First-principles data

Formula & Symmetry & Functional & Result \\
\hline
Li5AlH2F6 & P4332 & PBE0 & unit-cell volume (Z = 4) 537.0 Å³; volume per atom 9.590 Å³ \\
strontium stannate & Imma, orthorhombic & rev-vdW-DF2 & volume of the unit cell 278.5 Å³; number of atoms in the cell 20 \\
rock-salt silver chloride & - & PBEsol & unit-cell volume 161.5 Å³; number of atoms in the cell 8 \\
potassium perchlorate & F-43m, cubic & HSE06 & conventional cell volume (Z = 4) 433.7 Å³ \\
NiH3 & R-3c & PBEsol & conventional cell volume (hexagonal axes, 24 atoms) 141.0 Å³ \\
CaY2SbN & P4/mmm, tetragonal & r²SCAN+SOC & unit cell volume (5 atoms) 109.9 Å³ \\
TlAg2AlSe4 & I-4, tetragonal & r²SCAN+rVV10 & volume of the unit cell (16 atoms) 423.0 Å³ \\
Fe2KSe2 & I4/mmm, tetragonal & PBEsol & cell volume 198.5 Å³; number of formula units Z 2 \\